Simulation summary

CsMnF4·2H2O (C2/c, No. 15)
functional: r2SCAN+U
average Cs vibrational frequency ωav: 58 1/cm
average Mn vibrational frequency ωav: 291 1/cm
average O vibrational frequency ωav: 394 1/cm
average H vibrational frequency ωav: 1699 1/cm
average F vibrational frequency ωav: 267 1/cm

GeSbS (Pnna, No. 52)
functional: r2SCAN+rVV10
average Ge vibrational frequency ωav: 190 1/cm
average Sb vibrational frequency ωav: 116 1/cm
average S vibrational frequency ωav: 234 1/cm

Cu2AgSbS4 (I-42m, No. 121)
functional: DFT (r2SCAN)
phonon band center: 175 1/cm
Debye characteristic temperature from the first moment of the phonon spectrum: 335 K
largest phonon band gap: 67 1/cm
vibrational zero-point energy: 32.5 meV per atom
cv at 298 K: 0.382 J g⁻¹ K⁻¹

In2MnSe2S2 (C2, No. 5)
functional: r2SCAN+rVV10
average Mn vibrational frequency ωav: 162 1/cm
average In vibrational frequency ωav: 124 1/cm
average Se vibrational frequency ωav: 145 1/cm
average S vibrational frequency ωav: 240 1/cm

Ru3Ti2Sb2 (R3m, No. 160)
functional: DFT (r2SCAN)
average Ti vibrational frequency ωav: 230 1/cm
average Ru vibrational frequency ωav: 186 1/cm
average Sb vibrational frequency ωav: 164 1/cm

Ga4GeSb2Te (I-42m)
functional: r2SCAN+rVV10
average Ga vibrational frequency ωav: 161 1/cm
average Ge vibrational frequency ωav: 182 1/cm
average Sb vibrational frequency ωav: 132 1/cm
average Te vibrational frequency ωav: 111 1/cm

Zn2BO4H (P21, No. 4)
functional: DFT (r2SCAN)
average Zn vibrational frequency ωav: 187 1/cm
average H vibrational frequency ωav: 1702 1/cm
average B vibrational frequency ωav: 903 1/cm
average O vibrational frequency ωav: 488 1/cm

In2Ba3P4 (C2/c, No. 15)
functional: r2SCAN+rVV10
average Ba vibrational frequency ωav: 80 1/cm
average In vibrational frequency ωav: 119 1/cm
average P vibrational frequency ωav: 226 1/cm

Ni13Dy3B2 (P6/mmm, No. 191)
functional: DFT (r2SCAN)
average Dy vibrational frequency ωav: 103 1/cm
average Ni vibrational frequency ωav: 200 1/cm
average B vibrational frequency ωav: 527 1/cm

CrTiWO6 (P42nm)
functional: r2SCAN+U
average Cr vibrational frequency ωav: 317 1/cm
average Ti vibrational frequency ωav: 284 1/cm
average W vibrational frequency ωav: 175 1/cm
average O vibrational frequency ωav: 466 1/cm

ordered NiSe0.5S0.5 (Cmm2, No. 35)
functional: DFT (r2SCAN)
average Ni vibrational frequency ωav: 178 1/cm
average Se vibrational frequency ωav: 151 1/cm
average S vibrational frequency ωav: 268 1/cm

ZrK4Te4 (P42/nmc, No. 137)
functional: r2SCAN+rVV10
average K vibrational frequency ωav: 97 1/cm
average Zr vibrational frequency ωav: 185 1/cm
average Te vibrational frequency ωav: 78 1/cm

Hf5Ga2N3 (R-3m, No. 166)
functional: DFT (r2SCAN)
average Ga vibrational frequency ωav: 142 1/cm
average Hf vibrational frequency ωav: 142 1/cm
average N vibrational frequency ωav: 505 1/cm

TiSnP2O8 (P21/m, No. 11)
functional: DFT (r2SCAN)
average Ti vibrational frequency ωav: 329 1/cm
average Sn vibrational frequency ωav: 116 1/cm
average P vibrational frequency ωav: 628 1/cm
average O vibrational frequency ωav: 505 1/cm

Bi2Ba2O2S3 (C2/m, No. 12)
functional: r2SCAN+rVV10
average Ba vibrational frequency ωav: 100 1/cm
average Bi vibrational frequency ωav: 88 1/cm
average O vibrational frequency ωav: 369 1/cm
average S vibrational frequency ωav: 178 1/cm

Fe3B2 (P4/mbm, No. 127)
functional: DFT (r2SCAN)
average Fe vibrational frequency ωav: 250 1/cm
average B vibrational frequency ωav: 535 1/cm